Calculated properties

At the r2SCAN+rVV10 level, LiSb2S4 (Fd-3m) shows a total magnetic moment of 0.00 μB per formula unit.